First-principles data

DFT-r2SCAN gives In₅Sb₃Se₃ [Pmm2] a cell volume V (11 atoms) of 377.2 Å³ and a volume per atom of 34.29 Å³.

r2SCAN+rVV10 predicts that La₆Ge₃TeSe₂ [C2/m] has a cell volume V (24 atoms) of 737.0 Å³.

r2SCAN+rVV10 gives Mg₅Tl₂Te₈ [I4̄m2] a cell volume V (Z = 2) of 1042 Å³.

DFT-PBEsol predicts that Hf7Mn2 [C2/m] has a cell volume V of 336.5 Å³ and a number of formula units Z of 2.

r2SCAN+rVV10 predicts that CuNdTe₂ [P2₁/c] has a cell volume V of 429.0 Å³ and a number of formula units Z of 4.

PET-MAD-S 1.6 (machine-learned potential) predicts that Ti5NbN6 [C2/m] has a cell volume V of 233.6 Å³, a number of atoms in the cell of 24 and a volume per atom of 9.735 Å³.

DFT-r2SCAN gives FeMoF6 [R-3] a cell volume V (hexagonal axes, Z = 3) of 319.2 Å³ and a volume per atom of 13.30 Å³.

DFT-r2SCAN gives Ga₂Mg₉Ba [I4₁/amd] a cell volume V of 1142 Å³ and a number of atoms in the cell of 48.

SevenNet-l3i5 (machine-learned potential) gives GaAuAg₂F₆ [C2/m] a cell volume V of 304.5 Å³ and a number of atoms in the cell of 20.

DFT-r2SCAN gives Al₂Pd₂Mg [P3̄m1] a cell volume V of 83.30 Å³ and a number of formula units Z of 1.

PET-MAD-S 1.6 (machine-learned potential) predicts that In₂NP [P3m1] has a cell volume V of 81.10 Å³, a number of atoms in the cell of 4 and a volume per atom of 20.28 Å³.

HSE06+D3 gives BiSeBr [P63mc] a cell volume V (Z = 2) of 194.0 Å³.

DFT-PBEsol gives NaRbPH [P3m1] a cell volume V (Z = 1) of 96.04 Å³ and a volume per atom of 24.01 Å³.

DFT (LDA) predicts that MnLiCs₂H₆ [P3̄m1] has a cell volume V of 148.2 Å³ and a number of atoms in the cell of 10.

PET-OMat-S (machine-learned potential) predicts that cubic lithium bismuthide has a cell volume V (Z = 4) of 304.0 Å³ and a volume per atom of 19.00 Å³.

DFT-HSE06 predicts that ZrScSi₂As₂ [P4mm] has a cell volume V (Z = 1) of 108.3 Å³ and a volume per atom of 18.05 Å³.

DFT-PBEsol gives Al4Te5S [Cm] a cell volume V of 634.0 Å³ and a number of formula units Z of 2.

DFT-PBE gives NbTiHf₂N₄ [P2/m] a cell volume V of 88.11 Å³ and a number of formula units Z of 1.

r2SCAN+rVV10 predicts that Al₃In₂K₂F₁₃ [C2/m] has a cell volume V of 577.2 Å³, a number of formula units Z of 2 and a volume per atom of 14.43 Å³.

r2SCANh gives Heusler SnVNi₂ [Fm3̄m] a cell volume V (Z = 4) of 218.2 Å³.

MACE-MPA-0 (machine-learned potential) predicts that Ta₂ZrC₃ [Immm] has a cell volume V of 140.6 Å³ and a number of formula units Z of 2.

r2SCAN+rVV10 gives Li₂CaC₂O₆ [R3̄] a cell volume V (hexagonal axes) of 342.9 Å³ and a number of atoms in the cell of 33.

DFT-HSE06 gives ZnCaTe₂ [P3̄1m] a cell volume V (Z = 3) of 342.1 Å³.

DFT-HSE06 predicts that hydrogen bromide [Cmc2₁] has a cell volume V (Z = 4) of 238.1 Å³.

DFT-r2SCAN predicts that Hg₂AuPt [I4/mmm] has a cell volume V of 147.5 Å³ and a number of atoms in the cell of 8.

DFT-PBEsol gives MgGeNP [P3m1] a cell volume V (Z = 1) of 66.90 Å³.

DFT-r2SCAN predicts that TaCo [P21/m] has a cell volume V of 56.29 Å³, a number of formula units Z of 2 and a volume per atom of 14.07 Å³.

PET-OMat-S (machine-learned potential) gives PtNiHf₆ [Pm3̄] a cell volume V (Z = 1) of 155.8 Å³.

DFT-HSE06 predicts that IrKRb₂Cl₆ [I4/m] has a cell volume V (20 atoms) of 594.2 Å³.

SevenNet-l3i5 (machine-learned potential) predicts that Ga₂GeSiO₇ [Cm] has a cell volume V (22 atoms) of 251.5 Å³ and a volume per atom of 11.43 Å³.

AM05 gives RuZrAs [P6̄2m] a cell volume V of 144.1 Å³ and a number of formula units Z of 3.

DFT-PBEsol gives Zn₂Mg₃O₅ [R3̄m] a cell volume V (hexagonal axes) of 284.8 Å³ and a number of formula units Z of 3.